r²SCAN gives Mg6 O8 Pd1 (Fm3̄m, no. 225) (evaluated at temperature T = 300 K) a median free path ℓ of the phonons that carry heat of 57 nm, a thermal-conductivity-weighted median phonon group velocity of 4.8 km/s and a median lifetime of heat-carrying phonons of 11 ps.
r²SCAN gives B2 PdAl (Pm3̄m, no. 221) (remark: metallic, and in good metals electrons carry most of the heat) a κel at 300 K from the Wiedemann–Franz relation of 100 W m-1 K-1, a Pugh ratio (K/G) of 2.86, a longitudinal wave speed cL of 5.68 km/s, a transverse acoustic velocity of 2.78 km/s, a mean sound velocity vm of 3.12 km/s, a Debye temperature TD of 383 K and a minimum lattice thermal conductivity of 1.1 W m-1 K-1.